DFT results

AMSET without the carriers' screening of phonons (r2SCAN's bands fitted to HSE06's, with spin-orbit coupling) run on Cd3Se2S (space group #9) finished: mobility of electrons at 300 K by AMSET = 345 cm²/(V s), peak power factor with electrons at 300 K by AMSET = 2.5 μW/(cm K²), Seebeck coefficient with 10¹⁹ electrons per cm³ at 300 K by AMSET = -89 μV/K, peak figure of merit with electrons at 300 K for an assumed lattice = 0.07, mobility of electrons at 300 K by AMSET along the second-best axis = 338 cm²/(V s), rate at which polar phonons scatter electrons in the pure crystal at 300 K = 35.1 per ps